{"formula": "HgZnS2", "sg": "#186", "xc": "DFT (PBEsol)", "bulk modulus [GPa]": 67}
{"formula": "Ca3Ga2Si4", "sg": "#189", "xc": "r2SCAN meta-GGA", "theoretical density [g cm⁻³]": 3.27, "energy relative to competing phases [meV atom⁻¹]": 33, "crystal binding energy relative to isolated atoms [eV atom⁻¹]": 3.87, "DOS at the Fermi level [per eV per atom]": 0.35}
{"formula": "Y2B3C5", "sg": "Amm2", "xc": "linear response in PBEsol", "electron-phonon coupling constant λ": 0.54}
{"formula": "α-CsCl", "sg": "Pm-3m", "xc": "r2SCAN meta-GGA", "bulk modulus [GPa]": 19, "expt.": "bulk modulus 18.2 GPa (isothermal, zero pressure)"}
{"formula": "CaCu5", "sg": "#191", "xc": "PET-OMAD-S (machine-learned potential)", "average volume per atom [Å^3/atom]": 14.5}
{"formula": "wurtzite InN", "sg": "P63mc", "xc": "TPSS", "wavenumber of the lowest-lying optical phonon at the Brillouin zone centre (negative if imaginary) [cm^-1]": 80.33}
{"formula": "Co3Be2Si", "sg": "#227", "xc": "r2SCAN meta-GGA", "average volume per atom [Å^3/atom]": 9.9}
{"formula": "CaCuGe", "sg": "#187", "xc": "r2SCAN meta-GGA", "net spin moment [μB per atom]": 0.00}